* sodium manganese indium selenide (Na4MnIn3Se8) (#166): DFT-r2SCAN energy above the ground-state hull 13 meV/atom, cohesive energy E_c 3.18 eV/atom, total DOS at the Fermi energy 0.13 per eV per atom, bare linear specific-heat coefficient γ_b 5.1 mJ/(mol K²), D_calc 4.96 g/cm^3
* barium platinum germanide (Ba2Pt5Ge4) (#64): DFT-r2SCAN energy above the ground-state hull 24 meV/atom, cohesive energy E_c 5.15 eV/atom, total DOS at the Fermi energy 0.38 per eV per atom, bare linear specific-heat coefficient γ_b 9.8 mJ/(mol K²), D_calc 10.94 g/cm^3, formation energy with SOC -0.752 eV/atom
* EuIrSi3 (I4mm): DFT-r2SCAN energy above the ground-state hull 0.0 meV/atom, cohesive energy E_c 5.43 eV/atom, total DOS at the Fermi energy 0.45 per eV per atom, bare linear specific-heat coefficient γ_b 5.25 mJ/(mol K²), D_calc 8.09 g/cm^3, formation energy with SOC -0.770 eV/atom
* Sr-Mg-Zn compound Sr3Mg8Zn3 (#71): DFT-r2SCAN energy above the ground-state hull 71 meV/atom, cohesive energy E_c 1.74 eV/atom, total DOS at the Fermi energy 0.51 per eV per atom, bare linear specific-heat coefficient γ_b 16.8 mJ/(mol K²), D_calc 2.88 g/cm^3
* Y-Co-Ru compound Y2Co3Ru (#166): DFT-r2SCAN energy above the ground-state hull 22 meV/atom, cohesive energy E_c 4.96 eV/atom, total DOS at the Fermi energy 0.51 per eV per atom, bare linear specific-heat coefficient γ_b 7.26 mJ/(mol K²), D_calc 7.76 g/cm^3
* yttrium scandium silicide (YSc4Si4) (#19): DFT-r2SCAN energy above the ground-state hull 15 meV/atom, cohesive energy E_c 5.18 eV/atom, total DOS at the Fermi energy 0.74 per eV per atom, bare linear specific-heat coefficient γ_b 15.75 mJ/(mol K²), D_calc 3.56 g/cm^3
* Cr-Ir compound CrIr3 (#221): DFT-r2SCAN energy above the ground-state hull 0.0 meV/atom, cohesive energy E_c 6.46 eV/atom, total DOS at the Fermi energy 0.70 per eV per atom, bare linear specific-heat coefficient γ_b 6.64 mJ/(mol K²), D_calc 18.93 g/cm^3, formation energy with SOC -0.252 eV/atom
* Rh-Sn-Bi compound Rh2SnBi (#14): DFT-r2SCAN energy above the ground-state hull 0.0 meV/atom, cohesive energy E_c 4.46 eV/atom, total DOS at the Fermi energy 0.22 per eV per atom, bare linear specific-heat coefficient γ_b 2.08 mJ/(mol K²), D_calc 11.31 g/cm^3, formation energy with SOC -0.311 eV/atom
* strontium platinum silicide (SrPt4Si4) (#87): DFT-r2SCAN energy above the ground-state hull 0.0 meV/atom, cohesive energy E_c 5.67 eV/atom, total DOS at the Fermi energy 0.19 per eV per atom, bare linear specific-heat coefficient γ_b 4.05 mJ/(mol K²), D_calc 10.02 g/cm^3, formation energy with SOC -0.850 eV/atom
* calcium scandium aluminum oxide (Ca2ScAlO) (#123): DFT-r2SCAN energy above the ground-state hull 81 meV/atom, cohesive energy E_c 4.32 eV/atom, total DOS at the Fermi energy 0.22 per eV per atom, bare linear specific-heat coefficient γ_b 2.60 mJ/(mol K²), D_calc 2.76 g/cm^3
* Sc-Rh-Ga compound Sc3Rh4Ga (#166): DFT-r2SCAN energy above the ground-state hull 20 meV/atom, cohesive energy E_c 5.62 eV/atom, total DOS at the Fermi energy 0.17 per eV per atom, bare linear specific-heat coefficient γ_b 3.12 mJ/(mol K²), D_calc 8.17 g/cm^3
* gold tin antimonide (Au5Sn4Sb) (#166): DFT-r2SCAN energy above the ground-state hull 37 meV/atom, cohesive energy E_c 3.35 eV/atom, total DOS at the Fermi energy 0.45 per eV per atom, bare linear specific-heat coefficient γ_b 10.6 mJ/(mol K²), D_calc 11.4 g/cm^3, formation energy with SOC -0.074 eV/atom
* Ag-Ga-Sn compound AgGa2Sn2 (#127): DFT-r2SCAN energy above the ground-state hull 192 meV/atom, cohesive energy E_c 2.83 eV/atom, total DOS at the Fermi energy 0.41 per eV per atom, bare linear specific-heat coefficient γ_b 4.80 mJ/(mol K²), D_calc 7.39 g/cm^3, formation energy with SOC 0.191 eV/atom
* La-Mg-Pd compound La3Mg2Pd6 (#229): DFT-r2SCAN energy above the ground-state hull 50 meV/atom, cohesive energy E_c 4.38 eV/atom, total DOS at the Fermi energy 0.48 per eV per atom, bare linear specific-heat coefficient γ_b 12.4 mJ/(mol K²), D_calc 7.77 g/cm^3
* Ti-Ni-Ga compound Ti12NiGa3 (#47): DFT-r2SCAN energy above the ground-state hull 8 meV/atom, cohesive energy E_c 4.64 eV/atom, total DOS at the Fermi energy 0.72 per eV per atom, bare linear specific-heat coefficient γ_b 27.2 mJ/(mol K²), D_calc 5.52 g/cm^3
* Ca-Ag compound Ca2Ag (#189): DFT-r2SCAN energy above the ground-state hull 22 meV/atom, cohesive energy E_c 2.55 eV/atom, total DOS at the Fermi energy 0.74 per eV per atom, bare linear specific-heat coefficient γ_b 5.25 mJ/(mol K²), D_calc 3.40 g/cm^3
* In3Ga12Sn (P4/mmm): DFT-r2SCAN energy above the ground-state hull 149 meV/atom, cohesive energy E_c 2.63 eV/atom, total DOS at the Fermi energy 0.40 per eV per atom, bare linear specific-heat coefficient γ_b 15.0 mJ/(mol K²), D_calc 6.59 g/cm^3, formation energy with SOC 0.150 eV/atom
* Ni-Zn-Ga compound NiZnGa4 (#140): DFT-r2SCAN energy above the ground-state hull 34 meV/atom, cohesive energy E_c 3.07 eV/atom, total DOS at the Fermi energy 0.32 per eV per atom, bare linear specific-heat coefficient γ_b 4.56 mJ/(mol K²), D_calc 7.31 g/cm^3
* Nb-Mo compound Nb9Mo (#11): DFT-r2SCAN energy above the ground-state hull 5 meV/atom, cohesive energy E_c 6.38 eV/atom, total DOS at the Fermi energy 1.26 per eV per atom, bare linear specific-heat coefficient γ_b 29.7 mJ/(mol K²), D_calc 8.72 g/cm^3; vs experimental value: Nb0.9Mo0.1 (alloy, bcc, Im-3m): Sommerfeld coefficient 5.76 mJ/(mol K²)
* Pd-Zn compound Pd3Zn4 (#71): DFT-r2SCAN energy above the ground-state hull 15 meV/atom, cohesive energy E_c 3.12 eV/atom, total DOS at the Fermi energy 0.23 per eV per atom, bare linear specific-heat coefficient γ_b 3.85 mJ/(mol K²), D_calc 9.90 g/cm^3
* calcium copper tin arsenide (Ca2Cu4SnAs3) (#115): DFT-r2SCAN energy above the ground-state hull 57 meV/atom, cohesive energy E_c 3.69 eV/atom, total DOS at the Fermi energy 0.29 per eV per atom, bare linear specific-heat coefficient γ_b 6.8 mJ/(mol K²), D_calc 6.13 g/cm^3, formation energy with SOC -0.531 eV/atom
* Zr-Ag-Zn compound Zr2Ag2Zn15 (#166): DFT-r2SCAN energy above the ground-state hull 8 meV/atom, cohesive energy E_c 2.24 eV/atom, total DOS at the Fermi energy 0.27 per eV per atom, bare linear specific-heat coefficient γ_b 12.2 mJ/(mol K²), D_calc 8.02 g/cm^3
* Bi1 S2 Se3 Y6 (#12): DFT-r2SCAN energy above the ground-state hull 55 meV/atom, cohesive energy E_c 5.28 eV/atom, total DOS at the Fermi energy 0.44 per eV per atom, bare linear specific-heat coefficient γ_b 12.4 mJ/(mol K²), D_calc 5.94 g/cm^3, formation energy with SOC -1.900 eV/atom
* Ni-Cu-Zn compound NiCu2Zn9 (#2): DFT-r2SCAN energy above the ground-state hull 62 meV/atom, cohesive energy E_c 2.23 eV/atom, total DOS at the Fermi energy 0.24 per eV per atom, bare linear specific-heat coefficient γ_b 6.8 mJ/(mol K²), D_calc 8.28 g/cm^3
* ZrRuSi (P-62m): DFT-r2SCAN energy above the ground-state hull 10 meV/atom, cohesive energy E_c 6.54 eV/atom, total DOS at the Fermi energy 0.43 per eV per atom, bare linear specific-heat coefficient γ_b 3.00 mJ/(mol K²), D_calc 7.69 g/cm^3
* copper tin telluride (Cu2SnTe4) (#121): r²SCAN+rVV10 energy above the ground-state hull 57 meV/atom, cohesive energy E_c 3.19 eV/atom, total DOS at the Fermi energy 0.55 per eV per atom, bare linear specific-heat coefficient γ_b 9.03 mJ/(mol K²), D_calc 6.29 g/cm^3, formation energy with SOC -0.088 eV/atom
* ordered Mn5Ge1.5Si1.5 (#189): DFT-r2SCAN energy above the ground-state hull 13 meV/atom, cohesive energy E_c 3.89 eV/atom, total DOS at the Fermi energy 0.37 per eV per atom, bare linear specific-heat coefficient γ_b 6.96 mJ/(mol K²), D_calc 6.65 g/cm^3
* bismuth niobium sulfide (BiNb6S8) (#147): DFT-r2SCAN energy above the ground-state hull 84 meV/atom, cohesive energy E_c 5.43 eV/atom, total DOS at the Fermi energy 0.33 per eV per atom, bare linear specific-heat coefficient γ_b 11.6 mJ/(mol K²), D_calc 6.21 g/cm^3, formation energy with SOC -1.164 eV/atom
* Y-Hf-Zn compound YHf2Zn9 (#166): DFT-r2SCAN energy above the ground-state hull 0.0 meV/atom, cohesive energy E_c 2.83 eV/atom, total DOS at the Fermi energy 0.46 per eV per atom, bare linear specific-heat coefficient γ_b 13.1 mJ/(mol K²), D_calc 8.81 g/cm^3, formation energy with SOC -0.319 eV/atom
* CuMnAsO6 (P-31c): r²SCAN+U energy above the ground-state hull 66 meV/atom, total DOS at the Fermi energy 0.24 per eV per atom, bare linear specific-heat coefficient γ_b 4.95 mJ/(mol K²), D_calc 5.65 g/cm^3
* rhodium niobium sulfide (RhNb3S6) (#2): DFT-r2SCAN energy above the ground-state hull 90 meV/atom, cohesive energy E_c 5.35 eV/atom, total DOS at the Fermi energy 0.25 per eV per atom, bare linear specific-heat coefficient γ_b 5.9 mJ/(mol K²), D_calc 5.33 g/cm^3
* CaAuBi2 (I4/mmm): r²SCAN+rVV10 energy above the ground-state hull 100 meV/atom, cohesive energy E_c 3.28 eV/atom, total DOS at the Fermi energy 0.47 per eV per atom, bare linear specific-heat coefficient γ_b 4.44 mJ/(mol K²), D_calc 10.35 g/cm^3, formation energy with SOC -0.491 eV/atom